DFT results

1. CaCuAs (P6₃/mmc, no. 194): r²SCAN E_form -0.9 eV per atom
2. AuSiP (R3m, no. 160): r2SCAN+D4 E_form -0.2 eV per atom
3. ThRh₂B₂ (I4/mmm, no. 139): r²SCAN E_form -0.7 eV per atom
4. LiReO₄ (F4̄3m, no. 216): r²SCAN E_form -2.0 eV per atom; vs experimental value: LiReO4 (phase not stated): formation enthalpy -1060.4 kJ/mol (298.15 K)
5. A15 Ta₃Si (Pm3̄n, no. 223): r²SCAN E_form -0.3 eV per atom; vs experimental value: Ta3Si (P42/n): formation enthalpy -154 kJ/mol (298 K)
6. TaVCN (P-6m2): WC E_form -0.8 eV per atom
7. Ta₂Sb (P4/nmm, no. 129): r²SCAN E_form -0.1 eV per atom
8. LiBa₂MgAs₂ (Ibam, no. 72): r²SCAN E_form -1.0 eV per atom
9. Hf₃Ge (Pm3̄n, no. 223): TPSS (remark: doubtful: it includes the strain energy of another functional's geometry) E_form -0.3 eV per atom
10. Ni7O8 (P2/m): r2SCAN+U E_form -1.1 eV per atom
11. Li₃LuI₆ (P3̄1m, no. 162): r2SCAN+rVV10 E_form -1.4 eV per atom
12. Pt₂InPb₂ (P6₃/mmc, no. 194): r²SCAN E_form -0.4 eV per atom